| Crystal | Space group | Method | Result |
|---|---|---|---|
| Ti4GaC3 | R-3m | r2SCAN | volume of the unit cell (hexagonal axes, Z = 3) 285.4 Å³; volume per atom 11.89 Å³ |
| ordered BeHg0.5Zn0.5Te2 | P3m1, No. 156 | HISS+SOC | unit cell volume (8 atoms) 213.6 Å³; volume per atom 26.70 Å³ |
| CeN | Fm-3m | PET-OMATPES (a learned potential that was trained on r²SCAN), at its own relaxed structure and not DFT's | conventional cell volume 128.3 Å³; number of formula units Z 4; volume per atom 16.04 Å³ |
| cubic Ca3NAs | - | WC | unit-cell volume 104.5 Å³; number of formula units Z 1 |